Computed values

| Compound | Space group | System | Method | Remark | Result |
|---|---|---|---|---|---|
| Al3Au5 | P4/mmm, no. 123 | - | PBEsol | - | near-Fermi-level density of states (DOS, window half-width ≈ 0.2 eV) 0.263 states/eV per atom |
| CoPdPtRu | Pmmm, no. 47 | on the lattice of FeCoPtPd | r2SCAN | - | near-Fermi-level density of states (DOS, window half-width ≈ 0.2 eV) 0.913 states/eV per atom; average vF 3.663 10⁵ m/s; spin polarisation in the vicinity of the Fermi level -22.92 %; maximum spin magnetic moment on a single atom 2.128 μB |
| GaIrRhTi | F-43m, no. 216 | - | r2SCAN | - | near-Fermi-level density of states (DOS, window half-width ≈ 0.2 eV) 0.928 states/eV per atom; average vF 2.418 10⁵ m/s; directionally averaged bare plasma frequency 3.638 eV; ⟨ρλ⟩ (orientational average) 10.31 10⁻¹⁶ Ω m² |
| Ta5V | Cmmm, no. 65 | - | r2SCAN | - | near-Fermi-level density of states (DOS, window half-width ≈ 0.2 eV) 1.374 states/eV per atom |
| Hf4ZrN4 | I4/m | - | TM | - | near-Fermi-level density of states (DOS, window half-width ≈ 0.2 eV) 0.419 states/eV per atom |
| BaAgO2 | P4/mmm | - | r2SCAN | - | near-Fermi-level density of states (DOS, window half-width ≈ 0.2 eV) 0.152 states/eV per atom; average vF 8.610 10⁵ m/s |
| Mg4PdZn2(0001) slab | R-3m, no. 166 | 14.4 Å film | HISS | - | near-Fermi-level density of states (DOS, window half-width ≈ 0.2 eV) 0.307 states/eV per atom |
| AsGdNi | P6_3/mmc, no. 194 | on the lattice of LaNiAs | PBEsol+U | - | near-Fermi-level density of states (DOS, window half-width ≈ 0.2 eV) 0.432 states/eV per atom; spin polarisation in the vicinity of the Fermi level 36.70 %; maximum spin magnetic moment on a single atom 6.952 μB |
| Ir2VZn(110) slab | P4/mmm, no. 123 | 9.9 Å film | HSEsol | - | near-Fermi-level density of states (DOS, window half-width ≈ 0.2 eV) 0.482 states/eV per atom |
| Sc6CoSe2 | P-62m | - | LDA | - | near-Fermi-level density of states (DOS, window half-width ≈ 0.2 eV) 1.266 states/eV per atom |
| Sn3Pb | I-42d | - | HSE12+SOC | doubtful: the k-mesh, or the interpolation on it, may be too coarse | near-Fermi-level density of states (DOS, window half-width ≈ 0.2 eV) 0.407 states/eV per atom |
| SbTaTi | I4/mmm, no. 139 | +5.4% shear strain between [001] and [110] | HSE06 | - | near-Fermi-level density of states (DOS, window half-width ≈ 0.2 eV) 0.414 states/eV per atom; strain energy per atom 6.534 meV per atom; σ_shear 2.019 GPa |
| Ca2CuGe2(010) slab | C2/m, no. 12 | 8.6 Å film | r2SCAN | - | near-Fermi-level density of states (DOS, window half-width ≈ 0.2 eV) 0.397 states/eV per atom |
| L12 Ir3Ti | - | -2% biaxial strain in the (111) plane | WC | - | near-Fermi-level density of states (DOS, window half-width ≈ 0.2 eV) 0.653 states/eV per atom; average vF 5.026 10⁵ m/s |
| titanium(III) chloride (TiCl3) | - | 2D sheet, +4% uniaxial strain along a shortest lattice vector | PBEsol | - | near-Fermi-level density of states (DOS, window half-width ≈ 0.2 eV) 0.663 states/eV per atom; spin polarisation in the vicinity of the Fermi level 99.17 %; maximum spin magnetic moment on a single atom 0.823 μB; strain energy per atom 2.577 meV per atom; uniaxial membrane stress (negative in compression) 1.029 N/m |
| Ga2In | I4/mmm, no. 139 | +3% biaxial strain in the (001) plane, other dimensions held | r2SCAN | - | near-Fermi-level density of states (DOS, window half-width ≈ 0.2 eV) 0.415 states/eV per atom; average vF 13.56 10⁵ m/s |
| Ga4HfSc | F-43m, no. 216 | on the lattice of ScHfAl4 | AM05 | - | near-Fermi-level density of states (DOS, window half-width ≈ 0.2 eV) 0.380 states/eV per atom |
| GaYZn2 | Amm2, no. 38 | - | r2SCAN+SOC | - | near-Fermi-level density of states (DOS, window half-width ≈ 0.2 eV) 0.313 states/eV per atom |
| CdCu3Mg2Y3 | Amm2, no. 38 | -2.25% biaxial strain in the (001) plane, other dimensions held | r2SCAN+D3(BJ)-ATM | - | near-Fermi-level density of states (DOS, window half-width ≈ 0.2 eV) 0.726 states/eV per atom; strain energy per atom 11.16 meV per atom; average in-plane stress (σxx + σyy)/2 (tensile > 0) -4.003 GPa |
| ZrTaSe2Te2 | P-3m1 | at 1 GPa | OFR2 | - | near-Fermi-level density of states (DOS, window half-width ≈ 0.2 eV) 0.477 states/eV per atom |
| Co6GeNi | P-6m2, no. 187 | - | HSE06 | - | near-Fermi-level density of states (DOS, window half-width ≈ 0.2 eV) 0.224 states/eV per atom; spin polarisation in the vicinity of the Fermi level -21.11 %; maximum spin magnetic moment on a single atom 2.000 μB |
| AlCo2Cu2Ti2Zn | P-4m2, no. 115 | on the lattice of Ti2Ir2Co2ZnAl | WC | - | near-Fermi-level density of states (DOS, window half-width ≈ 0.2 eV) 0.966 states/eV per atom |
| NbSe4W | Cm, no. 8 | - | GFN1-xTB (tight binding) | - | near-Fermi-level density of states (DOS, window half-width ≈ 0.2 eV) 0.651 states/eV per atom; modulus of rigidity (Hill average) 33.82 GPa; aggregate Young's modulus Y (VRH) 86.70 GPa; Poisson's ratio (Hill) 0.282 |
| Mn3Pb | Pm-3m, no. 221 | - | r2SCAN | not the ground state | near-Fermi-level density of states (DOS, window half-width ≈ 0.2 eV) 1.143 states/eV per atom; average vF 3.142 10⁵ m/s; spin polarisation in the vicinity of the Fermi level -69.84 %; maximum spin magnetic moment on a single atom 4.080 μB |